First-principles data

Q: What does hybrid DFT (HSE06) give for SnO (P213)?
A: The unit cell volume is 145.5 Å³, the number of atoms in the cell is 8 and the volume per atom is 18.19 Å³.

Task: estimate the r²SCANh result for Cs₃VF₈ (P6₃mc).
Answer: cell volume 460.3 Å³, number of formula units Z 2 and volume per atom 19.18 Å³